Calculated properties

formula & space group & functional & result \\
\hline
YSc3Pd4 & P4/mmm & r2SCAN meta-GGA & free-carrier plasma frequency 6.14 eV; root-mean-square Fermi velocity 6.75 ×10⁵ m/s; product of electrical resistivity ρ and carrier mean free path λ 9.00 ×10⁻¹⁶ Ω m²; minimum plasma energy ħω_p 6.11 eV; largest principal plasma frequency 6.19 eV; resistivity–mean free path product along the best axis 8.86 ×10⁻¹⁶ Ω m² \\
Cd₃Y & Fm-3m & r2SCAN meta-GGA & free-carrier plasma frequency 5.39 eV; root-mean-square Fermi velocity 9.07 ×10⁵ m/s; product of electrical resistivity ρ and carrier mean free path λ 15.5 ×10⁻¹⁶ Ω m² \\
ScCu8Zn4 & I4/mmm & r2SCAN meta-GGA & free-carrier plasma frequency 5.73 eV; root-mean-square Fermi velocity 6.68 ×10⁵ m/s; product of electrical resistivity ρ and carrier mean free path λ 10.6 ×10⁻¹⁶ Ω m²; minimum plasma energy ħω_p 5.25 eV; largest principal plasma frequency 5.95 eV; resistivity–mean free path product along the best axis 9.84 ×10⁻¹⁶ Ω m² \\
BiPt₂Te₂ & P6₃/mmc & r2SCAN+rVV10 & free-carrier plasma frequency 4.17 eV; root-mean-square Fermi velocity 6.32 ×10⁵ m/s; product of electrical resistivity ρ and carrier mean free path λ 18.4 ×10⁻¹⁶ Ω m²; minimum plasma energy ħω_p 3.90 eV; largest principal plasma frequency 4.29 eV; resistivity–mean free path product along the best axis 17.2 ×10⁻¹⁶ Ω m² \\
IrSc₈Sn₂ & C2/m & r2SCAN meta-GGA & free-carrier plasma frequency 1.36 eV; root-mean-square Fermi velocity 1.57 ×10⁵ m/s; product of electrical resistivity ρ and carrier mean free path λ 44.8 ×10⁻¹⁶ Ω m²; minimum plasma energy ħω_p 1.21 eV; largest principal plasma frequency 1.55 eV; resistivity–mean free path product along the best axis 35.6 ×10⁻¹⁶ Ω m² \\
CaNbPd₆ & P4/mmm & r2SCAN meta-GGA & free-carrier plasma frequency 3.35 eV; root-mean-square Fermi velocity 5.85 ×10⁵ m/s; product of electrical resistivity ρ and carrier mean free path λ 27.2 ×10⁻¹⁶ Ω m²; minimum plasma energy ħω_p 2.64 eV; largest principal plasma frequency 3.65 eV; resistivity–mean free path product along the best axis 22.0 ×10⁻¹⁶ Ω m² \\
AgMg₆Rh & I4/mmm & r2SCAN meta-GGA & free-carrier plasma frequency 5.86 eV; root-mean-square Fermi velocity 8.87 ×10⁵ m/s; product of electrical resistivity ρ and carrier mean free path λ 13.3 ×10⁻¹⁶ Ω m²; minimum plasma energy ħω_p 4.15 eV; largest principal plasma frequency 6.54 eV; resistivity–mean free path product along the best axis 10.8 ×10⁻¹⁶ Ω m² \\
CuNi₃Pt₂ & C2/m & r2SCAN meta-GGA & free-carrier plasma frequency 4.08 eV; root-mean-square Fermi velocity 2.84 ×10⁵ m/s; product of electrical resistivity ρ and carrier mean free path λ 12.6 ×10⁻¹⁶ Ω m²; minimum plasma energy ħω_p 3.92 eV; largest principal plasma frequency 4.21 eV; resistivity–mean free path product along the best axis 12.1 ×10⁻¹⁶ Ω m² \\
LaNi2Zn & Pmmn & r2SCAN meta-GGA & free-carrier plasma frequency 3.70 eV; root-mean-square Fermi velocity 4.49 ×10⁵ m/s; product of electrical resistivity ρ and carrier mean free path λ 17.4 ×10⁻¹⁶ Ω m²; minimum plasma energy ħω_p 2.14 eV; largest principal plasma frequency 4.65 eV; resistivity–mean free path product along the best axis 12.0 ×10⁻¹⁶ Ω m² \\
In₁₁La₅Ni₆ & Cmmm & r2SCAN meta-GGA & free-carrier plasma frequency 2.02 eV; root-mean-square Fermi velocity 3.28 ×10⁵ m/s; product of electrical resistivity ρ and carrier mean free path λ 43.3 ×10⁻¹⁶ Ω m²; minimum plasma energy ħω_p 1.29 eV; largest principal plasma frequency 2.97 eV; resistivity–mean free path product along the best axis 22.5 ×10⁻¹⁶ Ω m² \\
CoPdPt & C2/m & r2SCAN meta-GGA & free-carrier plasma frequency 5.76 eV; root-mean-square Fermi velocity 4.82 ×10⁵ m/s; product of electrical resistivity ρ and carrier mean free path λ 8.45 ×10⁻¹⁶ Ω m²; minimum plasma energy ħω_p 5.31 eV; largest principal plasma frequency 6.32 eV; resistivity–mean free path product along the best axis 7.00 ×10⁻¹⁶ Ω m² \\
Ag₂PtSr₈ & C2/m & r2SCAN meta-GGA & free-carrier plasma frequency 2.17 eV; root-mean-square Fermi velocity 3.20 ×10⁵ m/s; product of electrical resistivity ρ and carrier mean free path λ 36.4 ×10⁻¹⁶ Ω m²; minimum plasma energy ħω_p 1.86 eV; largest principal plasma frequency 2.48 eV; resistivity–mean free path product along the best axis 29.3 ×10⁻¹⁶ Ω m² \\
AuNdSb₂ & P4/nmm & r2SCAN+rVV10 & free-carrier plasma frequency 4.79 eV; root-mean-square Fermi velocity 8.53 ×10⁵ m/s; product of electrical resistivity ρ and carrier mean free path λ 21.3 ×10⁻¹⁶ Ω m²; minimum plasma energy ħω_p 2.30 eV; largest principal plasma frequency 5.64 eV; resistivity–mean free path product along the best axis 16.2 ×10⁻¹⁶ Ω m² \\
NiAs-type AsTi & - & r2SCAN meta-GGA & free-carrier plasma frequency 3.50 eV; root-mean-square Fermi velocity 3.18 ×10⁵ m/s; product of electrical resistivity ρ and carrier mean free path λ 13.5 ×10⁻¹⁶ Ω m²; minimum plasma energy ħω_p 2.95 eV; largest principal plasma frequency 4.40 eV; resistivity–mean free path product along the best axis 9.00 ×10⁻¹⁶ Ω m² \\
USe2Br & Cmcm & r2SCAN+rVV10 & free-carrier plasma frequency 1.83 eV; root-mean-square Fermi velocity 3.13 ×10⁵ m/s; product of electrical resistivity ρ and carrier mean free path λ 49.8 ×10⁻¹⁶ Ω m²; minimum plasma energy ħω_p 0.10 eV; largest principal plasma frequency 2.56 eV; resistivity–mean free path product along the best axis 25.8 ×10⁻¹⁶ Ω m² \\
In6GaSn5 & Immm & r2SCAN meta-GGA & free-carrier plasma frequency 5.93 eV; root-mean-square Fermi velocity 9.28 ×10⁵ m/s; product of electrical resistivity ρ and carrier mean free path λ 13.8 ×10⁻¹⁶ Ω m²; minimum plasma energy ħω_p 5.46 eV; largest principal plasma frequency 6.66 eV; resistivity–mean free path product along the best axis 11.1 ×10⁻¹⁶ Ω m² \\
Mg₆PtRh₅ & Immm & r2SCAN meta-GGA & free-carrier plasma frequency 6.20 eV; root-mean-square Fermi velocity 7.38 ×10⁵ m/s; product of electrical resistivity ρ and carrier mean free path λ 9.83 ×10⁻¹⁶ Ω m²; minimum plasma energy ħω_p 5.81 eV; largest principal plasma frequency 6.51 eV; resistivity–mean free path product along the best axis 8.88 ×10⁻¹⁶ Ω m² \\
Cu₂PuSe₄Tl₂ & C2/m & r2SCAN+rVV10 & free-carrier plasma frequency 0.67 eV; root-mean-square Fermi velocity 1.04 ×10⁵ m/s; product of electrical resistivity ρ and carrier mean free path λ 164 ×10⁻¹⁶ Ω m²; minimum plasma energy ħω_p 0.06 eV; largest principal plasma frequency 1.06 eV; resistivity–mean free path product along the best axis 75.1 ×10⁻¹⁶ Ω m² \\
CCoTi₃ & Cmcm & r2SCAN meta-GGA & free-carrier plasma frequency 1.99 eV; root-mean-square Fermi velocity 1.84 ×10⁵ m/s; product of electrical resistivity ρ and carrier mean free path λ 24.6 ×10⁻¹⁶ Ω m²; minimum plasma energy ħω_p 1.47 eV; largest principal plasma frequency 2.72 eV; resistivity–mean free path product along the best axis 13.7 ×10⁻¹⁶ Ω m² \\
Ga₈MgPd₂ & C2/m & r2SCAN meta-GGA & free-carrier plasma frequency 4.99 eV; root-mean-square Fermi velocity 7.07 ×10⁵ m/s; product of electrical resistivity ρ and carrier mean free path λ 15.1 ×10⁻¹⁶ Ω m²; minimum plasma energy ħω_p 4.06 eV; largest principal plasma frequency 5.81 eV; resistivity–mean free path product along the best axis 11.1 ×10⁻¹⁶ Ω m² \\
Ca₃In₃NiSi₂ & P-62m & r2SCAN meta-GGA & free-carrier plasma frequency 3.20 eV; root-mean-square Fermi velocity 5.66 ×10⁵ m/s; product of electrical resistivity ρ and carrier mean free path λ 29.2 ×10⁻¹⁶ Ω m²; minimum plasma energy ħω_p 3.14 eV; largest principal plasma frequency 3.31 eV; resistivity–mean free path product along the best axis 24.5 ×10⁻¹⁶ Ω m² \\
Ba₂PPd₆Si & R-3m & r2SCAN meta-GGA & free-carrier plasma frequency 2.99 eV; root-mean-square Fermi velocity 4.11 ×10⁵ m/s; product of electrical resistivity ρ and carrier mean free path λ 25.0 ×10⁻¹⁶ Ω m²; minimum plasma energy ħω_p 2.39 eV; largest principal plasma frequency 3.25 eV; resistivity–mean free path product along the best axis 22.2 ×10⁻¹⁶ Ω m² \\
CuLaNSi & P4/nmm & r2SCAN meta-GGA & free-carrier plasma frequency 4.35 eV; root-mean-square Fermi velocity 7.21 ×10⁵ m/s; product of electrical resistivity ρ and carrier mean free path λ 20.6 ×10⁻¹⁶ Ω m²; minimum plasma energy ħω_p 2.33 eV; largest principal plasma frequency 5.07 eV; resistivity–mean free path product along the best axis 16.2 ×10⁻¹⁶ Ω m² \\
TiNbPd2 & Pmmm & r2SCAN meta-GGA & free-carrier plasma frequency 4.89 eV; root-mean-square Fermi velocity 4.47 ×10⁵ m/s; product of electrical resistivity ρ and carrier mean free path λ 9.83 ×10⁻¹⁶ Ω m²; minimum plasma energy ħω_p 3.54 eV; largest principal plasma frequency 5.67 eV; resistivity–mean free path product along the best axis 7.34 ×10⁻¹⁶ Ω m² \\
AgCr₂S₄ & C2/m & r2SCAN meta-GGA & free-carrier plasma frequency 1.92 eV; root-mean-square Fermi velocity 2.56 ×10⁵ m/s; product of electrical resistivity ρ and carrier mean free path λ 36.8 ×10⁻¹⁶ Ω m²; minimum plasma energy ħω_p 1.76 eV; largest principal plasma frequency 2.02 eV; resistivity–mean free path product along the best axis 34.1 ×10⁻¹⁶ Ω m² \\
Sr8Au2Sn & C2/m & r2SCAN meta-GGA & free-carrier plasma frequency 1.87 eV; root-mean-square Fermi velocity 3.29 ×10⁵ m/s; product of electrical resistivity ρ and carrier mean free path λ 49.5 ×10⁻¹⁶ Ω m²; minimum plasma energy ħω_p 1.73 eV; largest principal plasma frequency 2.05 eV; resistivity–mean free path product along the best axis 43.4 ×10⁻¹⁶ Ω m² \\
CaMg₅Ni₂ & Immm & r2SCAN meta-GGA & free-carrier plasma frequency 5.08 eV; root-mean-square Fermi velocity 5.95 ×10⁵ m/s; product of electrical resistivity ρ and carrier mean free path λ 12.5 ×10⁻¹⁶ Ω m²; minimum plasma energy ħω_p 4.81 eV; largest principal plasma frequency 5.23 eV; resistivity–mean free path product along the best axis 11.7 ×10⁻¹⁶ Ω m² \\
AgBi₄S₇ & Cm & r2SCAN+rVV10 & free-carrier plasma frequency 1.72 eV; root-mean-square Fermi velocity 2.81 ×10⁵ m/s; product of electrical resistivity ρ and carrier mean free path λ 49.6 ×10⁻¹⁶ Ω m²; minimum plasma energy ħω_p 0.77 eV; largest principal plasma frequency 2.10 eV; resistivity–mean free path product along the best axis 32.3 ×10⁻¹⁶ Ω m² \\
Ni₉ScSr₂ & R-3m & r2SCAN meta-GGA & free-carrier plasma frequency 2.90 eV; root-mean-square Fermi velocity 2.72 ×10⁵ m/s; product of electrical resistivity ρ and carrier mean free path λ 17.6 ×10⁻¹⁶ Ω m²; minimum plasma energy ħω_p 2.21 eV; largest principal plasma frequency 3.19 eV; resistivity–mean free path product along the best axis 15.0 ×10⁻¹⁶ Ω m² \\
Ag₃InSr & Imma & r2SCAN meta-GGA & free-carrier plasma frequency 5.03 eV; root-mean-square Fermi velocity 7.00 ×10⁵ m/s; product of electrical resistivity ρ and carrier mean free path λ 14.9 ×10⁻¹⁶ Ω m²; minimum plasma energy ħω_p 4.78 eV; largest principal plasma frequency 5.19 eV; resistivity–mean free path product along the best axis 14.2 ×10⁻¹⁶ Ω m² \\
Au₆GaZn₃ & P2₁/m & r2SCAN meta-GGA & free-carrier plasma frequency 6.21 eV; root-mean-square Fermi velocity 9.75 ×10⁵ m/s; product of electrical resistivity ρ and carrier mean free path λ 13.1 ×10⁻¹⁶ Ω m²; minimum plasma energy ħω_p 5.19 eV; largest principal plasma frequency 7.36 eV; resistivity–mean free path product along the best axis 9.89 ×10⁻¹⁶ Ω m² \\
LaRuTa & P4/nmm & r2SCAN meta-GGA & free-carrier plasma frequency 4.41 eV; root-mean-square Fermi velocity 3.83 ×10⁵ m/s; product of electrical resistivity ρ and carrier mean free path λ 10.3 ×10⁻¹⁶ Ω m²; minimum plasma energy ħω_p 4.39 eV; largest principal plasma frequency 4.42 eV; resistivity–mean free path product along the best axis 10.0 ×10⁻¹⁶ Ω m² \\